Calculated properties

We ran r²SCAN+D3(BJ) on radium strontium palladium oxide (RaSrPd2O6) (P3m1) and found that its unit cell volume (10 atoms) is 148.0 Å³ and its volume per atom is 14.80 Å³.

When cesium copper palladium sulfide (CsCuPd2S4) (Cmmm) is calculated with r2SCAN, the cell volume V is 422.7 Å³ and the number of formula units Z is 2.

We ran PBEsol on NbWMoC3 (Cm) and found that its conventional cell volume is 126.9 Å³ and its number of formula units Z is 2.

When thallium fluoride (TlF) (Pbcm) is calculated with r²SCAN+rVV10, the cell volume (8 atoms) is 163.6 Å³ and the volume per atom is 20.45 Å³.

When InHg2AgTe2Se2 (Fmm2) is calculated with PET-MAD-S 1.6 (machine-learned potential), the cell volume V (Z = 4) is 1015 Å³.

When cubic UN is calculated with PBEsol, the unit-cell volume is 111.1 Å³, the number of formula units Z is 4 and the volume per atom is 13.89 Å³.

When lanthanum scandium aluminum oxide (LaScAl2O6) (P4/mmm) is calculated with r2SCAN, the conventional cell volume is 101.3 Å³ and the number of formula units Z is 1.

When ZnAgPO4 (I-4) is calculated with HSE06, the conventional cell volume (Z = 2) is 202.4 Å³.